formula & space group & method & remark & result \\
\hline
MnU$_{2}$N$_{3}$ & Immm, No. 71 & r²SCAN & metallic, and in good metals electrons carry most of the heat & bulk/shear modulus ratio 1.86; speed of longitudinal sound waves 5.19 km/s; transverse elastic wave velocity v$_{t}$ 2.90 km/s; Debye velocity 3.23 km/s; Θ$_{D}$ 410 K; theoretical minimum κ$_{L}$ 1.1 W/(m K) \\
CaLaFeWO6 & P1 & r2SCAN+U and HSE06 & signs depend on the cell's orientation & piezoelectric constant e$_{31}$ -0.08 C/m²; piezoelectric constant e$_{32}$ 0.02 C/m²; piezoelectric constant e$_{33}$ 0.15 C/m²; piezoelectric constant e$_{34}$ -0.01 C/m²; piezoelectric constant e$_{35}$ 0.21 C/m²; piezoelectric constant e$_{36}$ -0.12 C/m² \\
Mg$_{8}$RhGa$_{2}$ & C2/m, No. 12 & r²SCAN & - & stiffness coefficient c$_{46}$ -3.3 GPa \\
ScPu$_{2}$Br$_{6}$ & C2/m, No. 12 & r2SCAN+rVV10 & - & energy separation between the spin-up and spin-down valence band maxima 3.63 eV; opposite-spin conduction band edge above the CBM 0.30 eV \\